Calculated properties

Calculations on ordered CdS$_{0.75}$Se$_{0.25}$ in Cm with PET-OMat-S (machine-learned potential) yield a unit cell volume (16 atoms) of 433.2 Å³.
With AM05, we obtain for B1-molybdenum mononitride in Fm$\bar{3}$m a unit cell volume of 78.44 Å³ and a number of atoms in the cell of 8.
With r2SCAN, we obtain for SrIrAl$_{2}$ in Cmcm a volume of the conventional unit cell (16 atoms) of 355.5 Å³.
With r2SCAN, we obtain for La$_{3}$Pt$_{4}$Al$_{2}$ in C2/m a conventional cell volume (Z = 2) of 403.6 Å³.
Calculations on Gd2RhIr in Fm-3m with r2SCAN yield a unit cell volume (Z = 4) of 327.8 Å³.
Calculations on Fe$_{3}$Co$_{8}$Ga$_{5}$ in R$\bar{3}$m with r2SCAN yield a cell volume (hexagonal axes, 48 atoms) of 553.0 Å³.
Calculations on CaHf(BO3)2 in R-3 with r2SCAN yield a cell volume V (hexagonal axes, 30 atoms) of 337.2 Å³ and a volume per atom of 11.24 Å³.
Calculations on Tl$_{2}$ReCl$_{2}$Br$_{4}$ in C2/m with r2SCAN (remark: not the ground state) yield a unit cell volume of 538.7 Å³ and a number of formula units Z of 2.
Calculations on ordered BaSe$_{0.8}$S$_{0.2}$ in Immm with r2SCAN+rVV10 yield a cell volume V (20 atoms) of 707.8 Å³ and a volume per atom of 35.39 Å³.
Calculations on PbSnSe$_{3}$ in R3m with rev-vdW-DF2 yield a unit cell volume (hexagonal axes, Z = 3) of 408.6 Å³.
With PBE, we obtain for MnFePd2 in I-4m2 (remark: not the ground state) a unit-cell volume of 115.8 Å³, a number of formula units Z of 2 and a volume per atom of 14.47 Å³.
Calculations on WTiSn2Te8 in C2/m with PBEsol yield a cell volume (Z = 2) of 725.2 Å³.
Calculations on YMnSi$_{2}$ in P2$_{1}$/m with r2SCAN yield a unit-cell volume (Z = 2) of 139.3 Å³ and a volume per atom of 17.41 Å³.
Calculations on YB6 in Pm-3m with MACE-MPA-0 (machine-learned potential) yield a unit-cell volume of 69.64 Å³, a number of formula units Z of 1 and a volume per atom of 9.948 Å³.
Calculations on TaVP$_{2}$ in P4/mmm with r2SCAN (remark: not the ground state; doubtful) yield a unit cell volume of 63.48 Å³, a number of formula units Z of 1 and a volume per atom of 15.87 Å³.
Calculations on Sc2Al2B3N7 in Imm2 with SevenNet-0 (machine-learned potential) yield a volume of the conventional unit cell (Z = 2) of 259.6 Å³.
Calculations on TaPt$_{2}$Al$_{5}$ in Fmmm with r2SCAN+rVV10+SOC yield a volume of the conventional unit cell of 485.0 Å³, a number of atoms in the cell of 32 and a volume per atom of 15.16 Å³.
With r2SCAN+D3(BJ)-ATM, we obtain for KPF6 in R-3 a unit cell volume (hexagonal axes, 24 atoms) of 304.2 Å³ and a volume per atom of 12.68 Å³.
Calculations on Ti3Ta5C4 in P3m1 with PBE yield a unit-cell volume (Z = 1) of 162.4 Å³ and a volume per atom of 13.53 Å³.
With PBEsol, we obtain for B2 lanthanum phosphide a cell volume V of 46.18 Å³ and a number of formula units Z of 1.
Calculations on Zn$_{5}$S$_{4}$Se in I$\bar{4}$m2 with RPBE yield a conventional cell volume of 444.0 Å³ and a number of formula units Z of 2.
Calculations on Tb$_{4}$Mn$_{7}$Bi$_{6}$ in Im$\bar{3}$m with PBE yield a unit-cell volume (34 atoms) of 768.7 Å³ and a volume per atom of 22.61 Å³.
Calculations on Mg$_{2}$BeZn$_{3}$P$_{4}$ in P$\bar{3}$m1 with r2SCAN yield a cell volume V (20 atoms) of 331.2 Å³.
Calculations on LaInAl$_{3}$ in I4mm with LDA yield a unit cell volume (10 atoms) of 215.5 Å³ and a volume per atom of 21.55 Å³.
Calculations on CoNi8 in P-3m1 with r2SCAN yield a unit cell volume (9 atoms) of 94.77 Å³ and a volume per atom of 10.53 Å³.
Calculations on BaSr2CaSb2O in I4mm with LDA yield a unit cell volume (14 atoms) of 409.8 Å³ and a volume per atom of 29.27 Å³.
Calculations on LaTi3O6 in P212121 with r2SCAN+U yield a unit-cell volume of 966.4 Å³ and a number of formula units Z of 8.
With SevenNet-0 (machine-learned potential), we obtain for B$_{5}$AlSb$_{6}$ in Cm a unit cell volume (24 atoms) of 474.0 Å³ and a volume per atom of 19.75 Å³.
With PBEsol, we obtain for BAlPSb in R3m a cell volume V (hexagonal axes, 12 atoms) of 231.8 Å³.
Calculations on Cs5As2Br2 in Cmce with r2SCAN+rVV10 yield a cell volume of 1535 Å³ and a number of formula units Z of 4.
Calculations on KPtF6 in R-3m with r2SCAN yield a unit-cell volume (hexagonal axes) of 355.7 Å³, a number of atoms in the cell of 24 and a volume per atom of 14.82 Å³.
Calculations on CdZn$_{4}$Se$_{3}$Te$_{2}$ in Cm with BEEF-vdW yield a conventional cell volume of 552.0 Å³, a number of formula units Z of 2 and a volume per atom of 27.60 Å³.